We ran r²SCAN on FeNi2S4 (space group Fd-3m, No. 227) and found that its bulk modulus B is 89 GPa.

When Zn3Na2F8 (space group C2/m, No. 12) is calculated with r²SCAN, the formation energy per atom is -2.71 eV atom⁻¹.

We ran r²SCAN on Cu5Na2Si4O14 (space group P-1, No. 2) and found that its E_above_hull is 29 meV atom⁻¹, its cohesive energy Ec is 5.19 eV atom⁻¹ and its density is 3.88 g/cm³.

We ran r²SCAN+rVV10 on Bi2SnMg (space group I-42d, No. 122) (remark: metallic, and in good metals electrons carry most of the heat) and found that its Pugh ratio (K/G) is 2.66, its longitudinal wave velocity is 2.92 km s⁻¹, its transverse wave speed cT is 1.46 km s⁻¹, its Debye-averaged speed of sound is 1.64 km s⁻¹, its θ_Debye is 146 K and its minimum phonon thermal conductivity is 0.29 W/m-K.

We ran r²SCAN on Sn4CuNi3Ca2 (space group P-4m2, No. 115) and found that its unscreened Drude plasma energy is 4.91 eV, its minimum unscreened plasma energy over polarizations is 4.12 eV, its energy of the lowest plasmon mode is 13.81 eV, its LSPR quality factor −ε′/ε″ (λ = 633 nm) is 0.59, its αs (opaque sample) is 38 % and its T_lum (film thickness 10 nm) is 42 %.

We ran r²SCAN0 on B2S3-I and found that its formation energy per atom is -0.51 eV atom⁻¹. As measured, it has a formation enthalpy of -60.3 kcal/mol, or -0.523 eV/atom (298.15 K, crystalline).

When Co4Ga (space group I4/m) is calculated with GGA-PBEsol, the resistivity at 300 K with current parallel to a is 7.5 μΩ-cm and the c-axis resistivity at 300 K is 7.7 μΩ-cm.

When ULi4O5 (space group I4/m, No. 87) is calculated with r²SCAN, the bulk modulus B is 88 GPa.

When Rh2NiY2Si3 (space group Amm2, No. 38) is calculated with r²SCAN, the average Bader charge of Y is 1.76 e, the average Bader charge of Ni is -1.05 e, the average Bader charge of Rh is -1.07 e and the average Bader charge of Si is -0.11 e.

When HfVB4 (space group Pbam) is calculated with r²SCAN, the bulk modulus B is 258 GPa.

We ran r²SCAN on PtLi (space group P-6m2, No. 187) and found that its formation energy per atom is -0.64 eV atom⁻¹.

When Al3Ru2Ni (space group Cmmm, No. 65) is calculated with r²SCAN, the bulk modulus B is 205 GPa.

We ran r²SCAN on Ca2In5Sn5 (space group P-1) and found that its ε2 at 0.5 eV excluding the intraband (Drude) term is 171, its ε2 at 0.75 eV excluding the intraband (Drude) term is 96, its ε2 at 1 eV excluding the intraband (Drude) term is 58, its ε2 at 1.25 eV excluding the intraband (Drude) term is 42, its ε2 at 1.5 eV excluding the intraband (Drude) term is 35 and its ε2 at 2 eV excluding the intraband (Drude) term is 22.

We ran r²SCAN on Sn2CdGd (space group P4/mmm, No. 123) and found that its unscreened Drude plasma energy is 5.64 eV, its minimum unscreened plasma energy over polarizations is 5.15 eV, its energy of the lowest plasmon mode is 12.89 eV, its LSPR quality factor −ε′/ε″ (λ = 633 nm) is 0.55, its αs (opaque sample) is 28 % and its T_lum (film thickness 10 nm) is 24 %.

When HfGaInCl6 (space group P312, No. 149) is calculated with r²SCAN+rVV10, the main component Vzz of the EFG tensor at In is 0.60 ×10²¹ V/m², the In-site field-gradient asymmetry parameter is 0.00, the abs(CQ) for In is 11.3 MHz, the highest In NQR frequency is 1.88 MHz, the main component Vzz of the EFG tensor at Ga is 1.04 ×10²¹ V/m² and the Ga-site field-gradient asymmetry parameter is 0.00.

We ran r²SCAN on Cu2SiSe2S (space group Cmc21, No. 36) and found that its cV(298 K) is 0.394 kJ/(kg K).

When GaN with an a-Zr0.9Ti0.1O1.22N0.52 overlayer is calculated with r²SCAN with hybrid band edges (remark: a learned potential made the glass), the valence-band offset ΔEv (barrier for holes) is 0.11 eV.

When holes in β-SeO2 (space group Pmc21) is calculated with HSE06 + SOC, the Seebeck coefficient S at T = 600 K and doping concentration 1e+18 cm⁻³ is 724 μV/K, the Seebeck coefficient S at T = 600 K and doping concentration 1e+19 cm⁻³ is 526 μV/K, the Seebeck coefficient S at T = 600 K and doping concentration 1e+20 cm⁻³ is 330 μV/K and the Seebeck coefficient S at T = 600 K and doping concentration 1e+21 cm⁻³ is 157 μV/K.

We ran DFT-LDA on NiMnCaP2(100) (space group I-4m2, No. 119) (thickness t = 5.7 Å) and found that its surface energy γ is 1.88 J m-2.

We ran r²SCAN on ordered Hf0.5Ti0.5Nb3 (space group Cmmm, No. 65) and found that its DOS(EF) is 1.50 per eV per atom.

We ran MACE-MPA-0 (machine-learned potential) on Sc5AsTe4 (space group Immm, No. 71) and found that its formation energy per atom is -1.20 eV atom⁻¹.

We ran r²SCAN+rVV10 on the 119Sn Mössbauer spectrum of SnO (space group Pmn21, No. 31) and found that its Sn Mössbauer isomer shift with respect to CaSnO3 or SnO2 is 2.75 mm/s, its Mössbauer quadrupole splitting of tin is 2.11 mm/s, its main component Vzz of the EFG tensor at Sn is -24.8 ×10²¹ V/m² and its Sn-site field-gradient asymmetry parameter is 0.39.

When Y2PdMn3Sn4 (space group P-4m2) is calculated with r²SCAN, the formation energy per atom is -0.36 eV atom⁻¹.

When RhMnSi (space group Pnma, No. 62) is calculated with r²SCAN, the maximum ρλ over the transport axes is 28.1 ×10⁻¹⁶ Ω m² and the spin polarization of the current is 52 %.

When NbNaCsCl6 (space group P-31c, No. 163) is calculated with r²SCAN+rVV10, the density of states effective mass for electrons is 4.0 m_e, the effective density of states for electrons at T = 300 K is 2e+20 cm^-3, the gap to the next-higher conduction band in the same spin channel is 0.00 eV, the E_CBM(opposite spin) − E_CBM is 0.43 eV, the valence-band hole effective mass is 9.2 m_e and the hole density-of-states effective mass is 4.3 m_e.

When Pd4La2SbAs3 (space group P-4m2, No. 115) is calculated with r²SCAN, the unscreened Drude plasma energy is 3.66 eV, the minimum unscreened plasma energy over polarizations is 3.08 eV, the energy of the lowest plasmon mode is 13.87 eV, the αs (opaque sample) is 46 %, the T_lum (film thickness 10 nm) is 31 % and the energy width ΔE of the hyperbolic window is 0.00 eV.

We ran PBEsol+SOC on CoRh2Hf (space group P4/mmm, No. 123) and found that its near-Fermi-level density of states (DOS, window half-width ≈ 0.2 eV) is 1.329 states/eV per atom, its largest local magnetic moment (spin contribution) is 1.567 μ_B and its largest magnitude of the atomic orbital moment μL is 0.124 μ_B.

When WV4Ti (space group F-43m, No. 216) is calculated with PET-OMat-S (machine-learned potential), the V/N is 14.5 Å3/atom.

We ran HSE on Cs2Na2Tc2O11P2 (space group P-1, No. 2) and found that its calculated smallest direct band-gap energy Eg,dir is 2.99 eV, its density is 4.17 g/cm³ and its signed distance to the hull of all other phases (positive above) is 67 meV atom⁻¹.

When D024 Pd3Ti is calculated with r²SCAN, the calculated VBM–CBM gap is 0.00 eV.

When aluminum on the antimony site (Al_Sb) in AlSr3Sb3 (space group Cmce, No. 64) (at (0, 0.21, 0.39), Wyckoff 8f) is calculated with HSE, the (+1/0) donor level above the valence band is 0.16 eV, the (+1/0) donor level below the conduction band is 0.87 eV, the (0/-1) acceptor level above the valence band is 0.59 eV and the (0/-1) acceptor level below the conduction band is 0.44 eV.

We ran r²SCAN on Zn4Au5 (space group Immm, No. 71) and found that its absorption cross section per unit volume of a small sphere in water from 400 to 700 nm is 21 μm²/μm³ and its absorption cross section per unit volume of a small sphere in water from 700 to 1350 nm is 1.7 μm²/μm³.